{"compound": "orthorhombic Hf5ZrGa2N2", "space_group": "Amm2, #38", "method": "PBEsol", "softest optical mode frequency at q = 0 (negative if unstable) [cm^-1]": 88.20}
{"compound": "BaSr2TeO6", "space_group": "P21/c", "method": "r2SCAN shifted to the HSE06 gap", "refractive index n (λ → ∞)": 1.83, "optical dielectric constant": 3.35, "n(589 nm)": 1.86, "birefringence in the long-wavelength limit": 0.028, "refractive-index anisotropy at 589 nm": 0.030, "Abbe number": 46}
{"compound": "orthorhombic K2CoTiS4", "space_group": "Fddd, #70", "method": "r2SCAN+rVV10", "E_above_hull [meV/atom]": 13, "cohesive energy Ec [eV per atom]": 4.32, "crystal density [g cm⁻³]": 2.56}
{"compound": "In3Se4", "system": "neutral V_In center (6-fold site) in a sheet, 28 atoms per supercell", "method": "r2SCAN+SOC", "average DOS within approximately ±0.4 eV of the Fermi level [states/eV per atom]": 0.074}